Simulation summary

When monoclinic C2H12Ga2N2 (space group #14) ([001]–[010] shear strain: +1.5%) is calculated with DD-r2SCANH, the computed energy gap is 7.83 eV.
When triclinic PdS2Cl6 (space group #2) is calculated with r2SCAN+rVV10, the computed energy gap is 1.68 eV.
We ran HSE06 on monoclinic V2CGe (space group #12) and found that its computed energy gap is 0.00 eV. Experiment gives V2CGe (MAX phase, P63/mmc) a band gap of 0 eV (a metal, no gap).
When monoclinic BaCuBS3 (space group #12) is calculated with HSE06, the computed energy gap is 2.09 eV.
When cubic NaCaAs (space group #216) is calculated with HSE06, the computed energy gap is 2.36 eV.
When hexagonal Fe6GaGe (space group #187) is calculated with WC, the computed energy gap is 0.00 eV.
When tetragonal FeCo4ZnGa2 (space group #123) is calculated with r2SCAN, the computed energy gap is 0.00 eV.
We ran GW (G0W0 from r2SCAN) on monoclinic Al2V2O7 (space group #15) and found that its computed energy gap is 1.75 eV.
We ran HSE06 on monoclinic BeHg3Te3S (space group #6) and found that its computed energy gap is 0.36 eV.
When tetragonal ordered MgSn0.4375Ge0.5Si0.0625P2 (space group #82) is calculated with r2SCANh, the computed energy gap is 2.29 eV.
We ran HSE06 on a (010)-oriented film of Ca2PtP (~9 Å thick, indexed on the ordered crystal's axes, outermost Ca replaced by Sr) and found that its computed energy gap is 0.00 eV.
We ran HSE06 on orthorhombic K3Al3Sb4 (space group #52) and found that its computed energy gap is 1.49 eV.
We ran r2SCAN on CoPd7 (space group I4/mmm) and found that its computed energy gap is 0.00 eV.
We ran HSE06 on MnPtTiO6 (space group P-31c) and found that its computed energy gap is 2.07 eV.
When Zr4IrCu3 (space group R-3m) is calculated with r2SCAN, the computed energy gap is 0.00 eV.
When FeCo2Ni (space group I-4m2) is calculated with HSE06, the computed energy gap is 0.00 eV.
We ran PBEsol on orthorhombic Ba2CoNiN2 (space group #47) and found that its computed energy gap is 0.00 eV.
We ran HSE06 on tetragonal YMg30VO32 (space group #123) and found that its computed energy gap is 0.00 eV.
We ran revM06 on CaBi2O4 (space group C2/m) and found that its computed energy gap is 4.24 eV.
We ran r2SCAN+rVV10 on K2SCl4 (space group I4/mmm) and found that its computed energy gap is 2.43 eV.
We ran HSE06 on RbO2Cl (space group Cmcm) (+3.6% shear strain between [001] and [100]) and found that its computed energy gap is 4.29 eV.
We ran r2SCAN on Cu3Al5 (space group Fmm2) (on the lattice of Ag3Al5) and found that its computed energy gap is 0.00 eV.
We ran HISS on orthorhombic CoMo3 (space group #71) ([001] axis strained uniaxially by -0.5%) and found that its computed energy gap is 0.00 eV.
When a 2D form of monoclinic diindium pentatelluride (In2Te5) (space group #12) (2-layer stack) is calculated with HSE06+D3, the computed energy gap is 1.56 eV.